Simulation summary

compound	symmetry	case	functional	r²SCAN-calculated harmonic lattice heat capacity Cv at 298 K [J/(mol K)]	expt.
hexagonal CsV3O6(SeO3)(TeO3)	No. 173	-	r2SCAN, harmonic, at constant volume	331	-
orthorhombic HfIrGe	No. 62	element: Ge	r2SCAN, harmonic, at constant volume	71.1	-
rhombohedral NaSr3SbO6	No. 167	element: Sb	r2SCAN, harmonic, at constant volume	227	-
Lu2TeO6	P21212	-	r2SCAN+rVV10, harmonic, at constant volume	169.2	-
tetragonal LaRhPtGeSi	No. 129	-	r2SCAN, harmonic, at constant volume	117.0	-
hexagonal GdReH9	No. 187	element: H	r2SCAN, harmonic, at constant volume	106	-
rhombohedral NaBa3SbO6	No. 167	-	r2SCAN, harmonic, at constant volume	232	-
hexagonal ThZr2B6	No. 191	-	r2SCAN, harmonic, at constant volume	151.2	-
hexagonal Na2Be2AsP	No. 187	-	r2SCAN, harmonic, at constant volume	124.2	-
tetragonal ordered Cd0.75Zn0.25Se	No. 121	-	r2SCAN+rVV10, harmonic, at constant volume	47.8	-
Rb2CuInCl6	Fm-3m	-	r2SCAN+rVV10, harmonic, at constant volume	241	-
CsCl-type thorium monotelluride (ThTe)	-	-	r2SCAN, harmonic, at constant volume	49.0	-
double perovskite Ba2YSbO6	-	element: Y	r2SCAN, harmonic, at constant volume	204	-
YFe4P12	Im-3	-	r2SCAN, harmonic, at constant volume	352	-
tetragonal BaAc2PtO5	No. 127	element: Ba	r2SCAN, harmonic, at constant volume	193.5	-
trigonal KAu3S2	No. 164	element: K	r2SCAN, harmonic, at constant volume	141.0	-
Li2BeSiO4	I-4	-	r2SCAN, harmonic, at constant volume	121.6	-
cubic AgScS2	No. 227	-	r2SCAN, harmonic, at constant volume	93.2	-
perovskite SrPdH3	-	at: R	r2SCAN, harmonic, at constant volume	72.0	-
hexagonal KCuTe	No. 194	element: Cu	r2SCAN+rVV10, harmonic, at constant volume	72.6	-
Ta2O3Cl4	C2/m	-	r2SCAN+D4, harmonic, at constant volume	189.9	-
rhombohedral PbGeO3 (lead metagermanate)	No. 148	-	r2SCAN+rVV10, harmonic, at constant volume	94.0	-
BaNb2O3(PO4)2	R32	-	r2SCAN, harmonic, at constant volume	275	-
orthorhombic copper germanium selenide (Cu2GeSe3)	-	element: Ge	r2SCAN+rVV10, harmonic, at constant volume	142.2	heat capacity 148 J/(mol K) (300 K)